Calculated properties

Crystal & Space group & System & Theory & Result \\
\hline
Ni4AgIn & F-43m & - & r²SCAN & magnetization 0.24 T; spin polarization ratio at the Fermi level -46 % \\
Fm-3m Co2FeAl(100) on P63mc ZnS(10-10) [4H polytype] & - & - & r2SCAN+rVV10 & shortest nearest-neighbour distance across the interface 2.21 Å; dipole-induced potential shift at the interface -0.26 eV \\
Zr6PtSb2 & P-62m, #189 & under biaxial strain of +3.6% in the (11-20) plane & GGA-PBEsol & lowest Γ-point phonon frequency excluding acoustic modes (imaginary reported as negative) 88.39 cm^-1 \\
Au2GeSe3 & Cmc2_1, #36 & - & M06-SX & computed minimum direct band gap 2.146 eV \\
SrPd2P2 & I4/mmm, #139 & neutral missing Sr atom (VSr), under strontium-rich conditions & r²SCAN & unrelaxed defect formation energy 3.78 eV; Δμ_tot 0.0 Bohr magnetons \\
MgSiP2 & Pna21 & As on Si's site & r2SCAN with HSE06 band edges & 300 K emission peak width (FWHM) for capture of a VBM hole by the 0 charge state 0.27 eV \\
AgCuZnSiTeSe3 & P1, #1 & - & DFT-LDA & ΔEf -0.28 eV atom⁻¹ \\
C24H26Cd2N4O10 & P-1 & - & r2SCAN+rVV10 & 24 component of the elastic stiffness tensor in Voigt notation -1.0 GPa; 25 component of the elastic stiffness tensor in Voigt notation -7.0 GPa; 26 component of the elastic stiffness tensor in Voigt notation 5.0 GPa; 34 component of the elastic stiffness tensor in Voigt notation 0.2 GPa; 35 component of the elastic stiffness tensor in Voigt notation -1.5 GPa; 36 component of the elastic stiffness tensor in Voigt notation 1.4 GPa \\